Calculated properties

crystal; space group; functional; remark; result
Ca2SnTe3 (calcium tin telluride); Immm; GGA-PBEsol; doubtful; "mean electronic relative permittivity 13.11; long-wavelength refractive index (mean over directions) 3.621"
NdCuAl3 intermetallic; I4mm; r²SCAN; -; "plasma frequency 4.61 eV; rms Fermi velocity 7.93 ×10⁵ m/s; resistivity times mean free path 19.5 ×10⁻¹⁶ Ω m²; lowest plasma frequency 4.05 eV; highest plasma frequency 4.87 eV; resistivity times mean free path along best axis 18.2 ×10⁻¹⁶ Ω m²"